Cr3Al2Ge4 [Pmmn], (2 1 1) slab by r2SCAN -> surface energy σ 1.28 J/m²
Mg2GaSn [P4/mmm] by r2SCAN -> atomic volume 21.0 Å³/atom